When ScIrZn [Cmcm] is calculated with r2SCAN, the energy above hull is 64 meV/atom, the cohesive energy is 4.96 eV/atom, the states at Fermi level is 0.53 per eV per atom, the unenhanced Sommerfeld coefficient is 3.78 mJ/(mol K²), the density is 10.02 g/cm³ and the formation energy with spin-orbit coupling is -0.743 eV/atom.

We ran r2SCAN on rhombohedral YNbC$_{2}$ [R$\bar{3}$m] and found that its energy above hull is 19 meV/atom, its cohesive energy is 7.00 eV/atom, its states at Fermi level is 0.15 per eV per atom, its unenhanced Sommerfeld coefficient is 1.44 mJ/(mol K²) and its density is 6.45 g/cm³.

When trigonal ordered Hf$_{0.5}$Zr$_{0.5}$MoN$_{2}$ [P3m1] is calculated with PBEsol+DMFT, the electronic heat capacity coefficient γ is 3.164 mJ/(mol K²).

We ran r2SCAN on LaZnSn [P63/mmc] and found that its electrons part of heat capacity is 0.3 J/(mol K).

When ZnIn2SnAs4 [I-42m] is calculated with r²SCAN+rVV10, the isochoric heat capacity (50 K) is 69.6 J/(mol K), the isochoric heat capacity (100 K) is 132.8 J/(mol K), the isochoric heat capacity (200 K) is 177.6 J/(mol K), the isochoric heat capacity (298 K) is 188.8 J/(mol K), the isochoric heat capacity (600 K) is 196.8 J/(mol K) and the isochoric heat capacity (1000 K) is 198.4 J/(mol K).

When trigonal Ge$_{3}$SiTe$_{5}$ [P$\bar{3}$] is calculated with PET-MAD, harmonic, at constant volume, on a structure that the potential relaxed and DFT didn't, the harmonic heat capacity at 298 K by a learned potential is 215.1 J/(mol K).

When monoclinic SnIr$_{3}$Te$_{5}$ [P2/m] is calculated with r2SCAN, the energy above hull is 12 meV/atom, the cohesive energy is 4.35 eV/atom, the states at Fermi level is 0.40 per eV per atom, the unenhanced Sommerfeld coefficient is 8.46 mJ/(mol K²), the density is 10.36 g/cm³ and the formation energy with spin-orbit coupling is -0.333 eV/atom.

We ran PBEsol+DMFT on tetragonal RhPdAs [P4/nmm] and found that its electronic heat capacity coefficient γ is 0.966 mJ/(mol K²).

We ran r2SCAN on trigonal Mg$_{2}$CdO$_{3}$ [P$\bar{3}$m1] and found that its vibrational entropy (50 K) is 4.2 J/(mol K), its vibrational entropy (100 K) is 21.0 J/(mol K), its vibrational entropy (200 K) is 68.4 J/(mol K), its vibrational entropy (298 K) is 111.0 J/(mol K), its vibrational entropy (600 K) is 204.0 J/(mol K) and its vibrational entropy (1000 K) is 277.2 J/(mol K).

We ran PBEsol+DMFT on monoclinic Zr$_{2}$Fe$_{7}$ [C2/m] and found that its electronic heat capacity coefficient γ is 134.28 mJ/(mol K²).

When monoclinic Pt$_{3}$AuB [C2/m] is calculated with r2SCAN, the energy above hull is 0.0 meV/atom, the cohesive energy is 5.54 eV/atom, the states at Fermi level is 0.30 per eV per atom, the unenhanced Sommerfeld coefficient is 3.55 mJ/(mol K²), the density is 18.12 g/cm³ and the formation energy with spin-orbit coupling is -0.187 eV/atom.

We ran r2SCAN on Mg2AuZn [Fm-3m] and found that its energy above hull is 46 meV/atom, its cohesive energy is 2.44 eV/atom, its states at Fermi level is 0.27 per eV per atom, its unenhanced Sommerfeld coefficient is 2.56 mJ/(mol K²), its density is 7.47 g/cm³ and its formation energy with spin-orbit coupling is -0.373 eV/atom.

We ran r2SCAN on hexagonal Zr$_{2}$PdAs$_{2}$ [P6$_{3}$/mmc] and found that its energy above hull is 78 meV/atom, its cohesive energy is 5.32 eV/atom, its states at Fermi level is 0.15 per eV per atom, its unenhanced Sommerfeld coefficient is 1.75 mJ/(mol K²) and its density is 7.71 g/cm³.

When MnB4 [Immm] (+4.5% shear strain between [001] and [100]) is calculated with PBEsol+DMFT, the electronic heat capacity coefficient γ is 10.705 mJ/(mol K²).

When Zr6NiAl2 [P-62m] is calculated with r2SCAN, the energy above hull is 6 meV/atom, the cohesive energy is 5.48 eV/atom, the states at Fermi level is 1.10 per eV per atom, the unenhanced Sommerfeld coefficient is 23.22 mJ/(mol K²) and the density is 6.00 g/cm³.

When co-substituted NiSn (Cu on 2/10 Ni sites, Al on 2/10 Sn sites) is calculated with r2SCAN (remark: it fails the test of stability), the volume change on forming from the elements is -7.25 %, the heat of formation is -0.2212 eV/atom and the energy above competing phases is 0.0882 eV/atom.